In the lab, NaTaO3 (Pnma) shows a band gap of 4.0 eV (perovskite, powder, solid-state synthesis at 850 °C). DFT-HSE06 gives sodium metatantalate (Pnma) a theoretical band gap of 3.83 eV.
r²SCAN+rVV10 with HSE06 band edges gives V$_{\mathrm{Cd}}$ in Zn$_2$CdMgTe$_4$ (I$\bar{4}$2m) a unpaired electrons (charge +3) of 1, a unpaired electrons (charge 0) of 0.00, a unpaired electrons (charge -1) of 1 and a unpaired electrons (charge -2) of 0.00.
DFT-r2SCAN predicts that MgBa$_2$F$_6$ (P$\bar{3}$m1) (calculated at 300 K) has a lattice thermal conductivity of 2.2 W/(m K), an isotopically pure lattice thermal conductivity of 2.2 W/(m K), a lattice thermal conductivity in 100 nm grains of 1.9 W/(m K), a lattice thermal diffusivity of 0.85 mm²/s, an isochoric heat capacity of 2.57 MJ/(m³ K) and a heat capacity weighted anharmonic linewidth percent of frequency of 4.4.
DFT-r2SCAN predicts that NiHfGe$_2$ (P4/nmm) has a unscreened plasma energy of free electrons of 4.32 eV, a least unscreened plasma energy over polarisations of 3.53 eV, a lowest plasmon of 18.28 eV, a plasmonic quality −ε1/ε2 at 633 nm of 0.26, a sunlight absorbed by an opaque piece of 37 % and a daylight through a 10 nm film of 25 %.